Computed values

trigonal LaAuZnAs2 (space group P3m1), cadmium dopant on a zinc site (Cd_{Zn}), on 1 of 9 sublattice sites by DFT (r2SCAN) → lattice parameter along the a axis 4.353 angstrom, lattice parameter c 7.003 angstrom, mean distance between the dopant and its 4 nearest neighbours 2.737 angstrom, atomic volume change ΔΩ/Ω0 0.730 %
tetragonal LaPd2Sn2 (space group P4/nmm) by DFT (r2SCAN) → reflectance at 450 nm 31 %, reflectance at 550 nm 53 %, reflectance at 633 nm 57 %, reflectance at 650 nm 57 %
trigonal Ca10(AsO4)6Se (space group P-3) by DFT (r2SCAN) → first moment of the normalized calcium partial phonon density of states 202 cm-1, first moment of the normalized arsenic partial phonon density of states 332 cm-1, first moment of the normalized oxygen partial phonon density of states 446 cm-1, first moment of the normalized selenium partial phonon density of states 117 cm-1
NiRhGe2 (space group Pmc21) by DFT (r2SCAN) → N_3d(EF) of Ni in states/(eV·Ni atom) 0.41, N_4d(EF) of Rh in states/(eV·Rh atom) 0.45, N_4s(EF) of Ge in states/(eV·Ge atom) 0.047, N_4p(EF) of Ge in states/(eV·Ge atom) 0.21
trigonal LaYCu2O4 (space group P-3m1) by DFT (r2SCAN) → energy above hull (E_hull) 55 meV atom⁻¹, E_coh 5.91 eV atom⁻¹, density 5.20 g/cm3
triclinic MgTi2O4 (space group P1) by r²SCAN+U shifted to the HSE06 gap → 589 nm refractive index for polarization 15° off the c-axis 2.43, index of refraction at 589 nm for light polarized almost perpendicular to the ac-plane 2.47, refractive index for 589 nm light polarised at an angle of 15° to the a-axis 2.56
Mg2GaAl3O8 (space group R3m) by DFT (PBEsol) (remark: doubtful) → hole eff. mass (directional harmonic avg.) 1.867 m0
orthorhombic Mg2PN3 (space group Cmc21) by DFT-LDA → formation energy per atom -1.2 eV atom⁻¹
orthorhombic Ag4(SeO4)I2 (space group Pna21) by DFT (r2SCAN) → energy separation between the two highest valence bands 0.00 eV
tetragonal ordered Ba0.5Ca0.5RhGe (space group P4mm) by r²SCAN+rVV10 → ρλ along the worst axis 27.6 ×10⁻¹⁶ Ω m²
monoclinic Eu3Ga4Ge6 (space group C2/m) by DFT (r2SCAN) → absorptive part ε2 of the interband dielectric function averaged from 800 to 2500 nm 18
orthorhombic Hf2CuGe4 (space group Cmcm), mobile holes (h⁺) by r²SCAN+SOC (remark: The undoped crystal's own electrons and holes change the coefficient by 10 μV/K or more up to 10²¹ per cm³ at 300 K, up to 10²¹ at 600 K and up to 10²¹ at 900 K, and the second set's often at heavier doping and lower temperature too. Those values hang on the overlap, and on giving electrons and holes the same relaxation time) → thermoelectric power at 900 K and a carrier density of 1e+20 cm⁻³ 10 uV/K
tetragonal NiTa7 (space group P4/mmm) by DFT (PBEsol) → bulk modulus B0 211 GPa
rhombohedral NaInSe2 (space group R-3m) by hybrid DFT (HSE06) → formation energy per atom -0.9 eV atom⁻¹
monoclinic ordered Mg0.8Zn0.2O (space group C2/m) by DFT (PBEsol) (remark: without LO-TO splitting) → highest optical phonon frequency at Γ 578 cm-1
a-In0.69Zn0.18Hf0.13O1.475 by r²SCAN with HSE06's shift (remark: a learned potential made the glass) → n at 633 nm 2.109
cubic VCo (space group Pm-3m) by DFT (r2SCAN) → density 7.55 g/cm3, E_coh 4.82 eV atom⁻¹
orthorhombic Rb4Pd (space group Cmcm), start: r²SCAN by G0W0@r²SCAN → G0W0 electron lifetime at 2 eV 2.1 fs, G0W0 electron inelastic scattering length at 2 eV 0.8 nm, quasihole lifetime at 2 eV from one-shot GW 3.6 fs, G0W0 hole inelastic mean free path at 2 eV 0.6 nm, G0W0 electron inelastic scattering length at 5 eV 0.1 nm
LiCaGaN2 (space group P21/c), (100) surface, ending in LiGa over N, from the bulk band edges by DFT (r2SCAN) → surface electron affinity 1.0 eV
monoclinic Ba2AsN2 (space group C2/m) by r²SCAN+rVV10 → energy separation to the next valence band of the same spin 0.30 eV
tetragonal LaRhGa5 (space group P4/mmm) by DFT (r2SCAN) → width of the hyperbolic region 0.00 eV, absorptive part ε2 of the interband dielectric function averaged from 800 to 2500 nm 32
trigonal Mo4Si2CN (space group P-3m1) by DFT-LDA → electronic DOS in a window of about ±0.2 eV centered on the Fermi energy 0.822 states/eV per atom
tetragonal ordered Ba0.75Sr2.25AlO4F (space group P422) by DFT (r2SCAN) → F_vib(50 K) 55 meV atom⁻¹, F_vib(100 K) 53 meV atom⁻¹, F_vib(200 K) 40 meV atom⁻¹, F_vib(298 K) 19 meV atom⁻¹, F_vib(600 K) -83 meV atom⁻¹, F_vib(1000 K) -276 meV atom⁻¹
tetragonal Pd7PbP2 (space group I4/mmm) by PET-OMat-S (machine-learned potential) → volume 16 Å^3/atom
triclinic GdRuO4 (space group P-1) by DFT (r2SCAN) → maximum phonon frequency 764 cm-1, highest zone-centre LO frequency 762 cm-1, first moment of the normalized phonon density of states 345 cm-1, first-moment Debye temperature 663 K, maximum phonon gap 15 cm-1, zero-point energy 64.2 meV atom⁻¹
monoclinic As2Se3 (space group C2/m), palladium dopant on an arsenic site (Pd_{As}) (6-fold site), on 1 of 12 sublattice sites by PBEsol+SOC (remark: doubtful: the moment doesn't fit the electron count, so bands are partly filled on this k-mesh) → net spin magnetic moment per cell 0.640 Bohr magnetons, maximum site-projected spin moment 0.180 Bohr magnetons, largest orbital moment magnitude on any atom 0.012 Bohr magnetons
triclinic Ba2NdMoO6 (space group P-1) by r²SCAN+U → first moment of the normalized barium partial phonon density of states 91 cm-1, first moment of the normalized neodymium partial phonon density of states 151 cm-1, first moment of the normalized molybdenum partial phonon density of states 250 cm-1, first moment of the normalized oxygen partial phonon density of states 349 cm-1
monoclinic KCuPuBr5 (space group C2/c) by r²SCAN+rVV10 → electron density-of-states effective mass 11 m0, CB effective density of states at room temperature 8.5e+20 per cm³, gap to the next-higher conduction band in the same spin channel 0.00 eV, spin splitting between the conduction band edges 1.71 eV, valence-band hole effective mass 7.2 m0, hole DOS mass mdh 5.1 m0
Ti3Nb3Pt2 (space group R32) by DFT (r2SCAN) → intraband plasma frequency 3.48 eV, root-mean-square Fermi velocity 3.80 ×10⁵ m/s, λ × ρ0 16.3 ×10⁻¹⁶ Ω m², minimum plasma frequency 3.48 eV, maximum plasma energy ħω_p 3.49 eV, ρλ product along the best axis 16.2 ×10⁻¹⁶ Ω m²
monoclinic Na2Pa2HfSe6 (space group C2/m) by r²SCAN+rVV10 → unsigned quadrupole coupling constant (QCC) of Hf 427 MHz, highest-frequency Hf NQR line 86.0 MHz
double perovskite LiSm2OsO6, for T = 300 K by DFT (r2SCAN) → a-axis lattice thermal conductivity of a single 100 nm grain 2.6 W/mK, lattice thermal conductivity along the b axis within a single 100 nm grain 2.4 W/mK, κL along c in a single 100 nm grain 2.6 W/mK
cubic Ta3Cr (space group Fm-3m) by PBEsol+DMFT → largest screened d-shell local moment in the paramagnetic phase 0.504 Bohr magnetons, largest instantaneous d-electron local moment 2.093 Bohr magnetons, m*/m_band 1.179